At the PBEsol level, Al2PAs (#25) shows a conventional cell volume of 260.1 Å³ and a number of formula units Z of 3.

According to r2SCAN, the zirconium nickel silicide ZrNiSi2 (#99) has a conventional cell volume of 60.23 Å³ and a number of atoms in the cell of 4.

At the r2SCANh level, Li4Cu2Se3 (P-3m1) shows a conventional cell volume (Z = 1) of 152.4 Å³.

At the LDA level, TiV2SiC4 (#156) shows a conventional cell volume of 89.53 Å³ and a number of atoms in the cell of 8.

According to r2SCAN, SrLi2GeS2Se2 (#5) has a conventional cell volume of 363.0 Å³ and a number of atoms in the cell of 16.

According to r2SCAN, SeS (R-3) has a conventional cell volume (hexagonal axes) of 1046 Å³, a number of atoms in the cell of 36 and a volume per atom of 29.06 Å³.

According to PET-MAD-S 1.6 (machine-learned potential), the rubidium thallium fluoride Rb4TlF5 (#79) has a conventional cell volume of 441.7 Å³ and a number of atoms in the cell of 20.

At the PET-OMat-S (machine-learned potential) level, Na2LaBiS4 (P2/m) shows a conventional cell volume of 201.0 Å³, a number of formula units Z of 1 and a volume per atom of 25.13 Å³.

At the r2SCAN level, intermetallic HoAu (#221) shows a conventional cell volume of 44.84 Å³ and a number of formula units Z of 1.

At the r2SCAN level, Ba2Si3O8 (#14) shows a conventional cell volume (Z = 4) of 819.0 Å³.

According to MACE-MPA-0 (machine-learned potential), intermetallic Ba2EuCaMg2 (#139) (remark: not the ground state) has a conventional cell volume of 1003 Å³ and a number of formula units Z of 4.

According to r2SCAN+rVV10, CaSnO3 (R-3) has a conventional cell volume (hexagonal axes) of 397.5 Å³ and a number of atoms in the cell of 30.

At the SCAN level, Y2AgSi (Amm2) shows a conventional cell volume (8 atoms) of 188.3 Å³.

At the revPBE level, L12 Ag3In shows a conventional cell volume of 78.08 Å³ and a number of formula units Z of 1.

According to r2SCAN, Ta2P4O15 (#4) has a conventional cell volume (42 atoms) of 588.4 Å³.

According to r2SCAN, the scandium arsenide Sc3As2 (#83) has a conventional cell volume (Z = 4) of 413.8 Å³.

According to MACE-MPA-0 (machine-learned potential), the tantalum platinum silicide TaPtSi (#216) has a conventional cell volume (Z = 4) of 211.5 Å³ and a volume per atom of 17.62 Å³.

At the HSE06 level, LaRuIn5 (P4/mmm) shows a conventional cell volume of 168.6 Å³, a number of formula units Z of 1 and a volume per atom of 24.08 Å³.

At the HSEsol level, (NO2)Zr4(NO3)(PO4)(SO4)F11 (#1) shows a conventional cell volume (Z = 1) of 645.4 Å³ and a volume per atom of 20.17 Å³.

According to r2SCAN, the lithium hafnium nitride Li2HfN2 (#164) has a conventional cell volume of 49.45 Å³ and a number of formula units Z of 1.

According to PBE+D3, the rubidium cobalt fluoride RbCoF3 (#221) has a conventional cell volume (5 atoms) of 71.20 Å³.

At the r2SCAN level, LiBa2GaP2S (I-4m2) shows a conventional cell volume (Z = 2) of 325.6 Å³.

At the MACE-MPA-0 (machine-learned potential) level, intermetallic Ca3Au8 (#229) shows a conventional cell volume of 1026 Å³, a number of atoms in the cell of 44 and a volume per atom of 23.32 Å³.

According to PBEsol, the cobalt aluminum silicide Co2AlSi2 (#164) has a conventional cell volume of 60.03 Å³ and a number of formula units Z of 1.

According to r2SCAN+D3(BJ), CdO (Fm-3m) has a conventional cell volume (8 atoms) of 103.1 Å³.

At the rSCAN level, intermetallic AgGa (#221) shows a conventional cell volume of 34.49 Å³ and a number of atoms in the cell of 2.

At the HSE06+D3 level, the cadmium sulfide CdS (#156) shows a conventional cell volume (Z = 6) of 289.7 Å³ and a volume per atom of 24.14 Å³.

According to optB88-vdW, the yttrium gallium telluride YGaTe3 (#36) has a conventional cell volume of 699.4 Å³, a number of atoms in the cell of 20 and a volume per atom of 34.97 Å³.

According to MACE-MPA-0 (machine-learned potential), intermetallic YNb2Ni2 (#139) has a conventional cell volume of 180.4 Å³ and a number of atoms in the cell of 10.

At the PET-MAD-S 1.6+D3(BJ) (machine-learned potential) level, Cs4TeHI (#107) shows a conventional cell volume of 641.3 Å³, a number of atoms in the cell of 14 and a volume per atom of 45.81 Å³.

According to PET-MAD-S 1.6+D3(BJ) (machine-learned potential), BSF (#156) has a conventional cell volume (Z = 1) of 41.11 Å³ and a volume per atom of 13.70 Å³.

At the r2SCAN level, NaGaH3 (P21/c) shows a conventional cell volume (20 atoms) of 266.2 Å³.